First-principles data

crystal; symmetry; theory; result
Sc3PdCu8; R-3m; r²SCAN; "cell volume V (hexagonal axes) 520.9 Å³; number of formula units Z 3"
hcp Ru; -; r²SCAN; "cell volume V 26.98 Å³; number of atoms in the cell 2"
Ti2SnSeS4; P21/c; r2SCAN+rVV10; "cell volume V 692.8 Å³; number of formula units Z 4"
Zr2Ni; I4/mmm; r²SCAN; "cell volume V (Z = 2) 111.2 Å³; volume per atom 18.54 Å³"
RbAuS; Cmcm; LDA; cell volume V (Z = 4) 325.3 Å³
Ti3MoCN; Imm2; PET-OMat-S (machine-learned potential); "cell volume V 154.5 Å³; number of atoms in the cell 12; volume per atom 12.87 Å³"
Pd2AuAl; P4/mmm; PET-OMat-S (machine-learned potential); cell volume V (Z = 1) 62.04 Å³
ordered GeTe0.5Se0.5; R3m; r2SCAN+rVV10; cell volume V (hexagonal axes, 12 atoms) 313.8 Å³
Cu3VS3Se; R3m; AM05; cell volume V (hexagonal axes, Z = 3) 470.0 Å³
Ti6AlIn2N3; C2/m; HSE06; "cell volume V 330.1 Å³; number of atoms in the cell 24"
Mn5Rh7Te2; R-3m; r²SCAN; "cell volume V (hexagonal axes) 635.0 Å³; number of atoms in the cell 42"
rock salt GeTe; Fm-3m; LDA; "cell volume V 201.9 Å³; number of formula units Z 4"
ordered In0.5Ga0.5P0.5Sb0.5; P3m1; PBEsol; "cell volume V 107.6 Å³; number of atoms in the cell 4"
alpha-GaPO4; P3121; MACE-MPA-0 (machine-learned potential); "cell volume V 247.9 Å³; number of atoms in the cell 18; volume per atom 13.77 Å³"
Ir9HgSn8Bi2; P-3m1; r²SCAN; "cell volume V 426.4 Å³; number of atoms in the cell 20; volume per atom 21.32 Å³"
AlB2-type WB2; -; r2SCAN+D3(BJ)-ATM+SOC; cell volume V (3 atoms) 26.07 Å³
MgCdZnS3; Imm2; PET-OMat-S+D3(BJ) (machine-learned potential); cell volume V (12 atoms) 266.3 Å³
Y2Cu2In; P4/mbm; r²SCAN; cell volume V (10 atoms) 210.8 Å³
HfGeSi2O8; Imm2; SevenNet-l3i5+D3(BJ) (machine-learned potential); "cell volume V (24 atoms) 227.6 Å³; volume per atom 9.482 Å³"
K2PbSnGeS4; Cm; PBEsol; cell volume V (Z = 2) 470.4 Å³
Zn3GaAlO6; R3m; rev-vdW-DF2; cell volume V (hexagonal axes, Z = 3) 365.4 Å³
Ba4Hf3O10; I4/mmm; r²SCAN; "cell volume V 521.4 Å³; number of atoms in the cell 34; volume per atom 15.33 Å³"
NbWMo; Fmm2; MACE-MPA-0 (machine-learned potential); cell volume V (12 atoms) 199.3 Å³
triclinic CaGe2O5; -; HSE06; "cell volume V 182.9 Å³; number of formula units Z 2"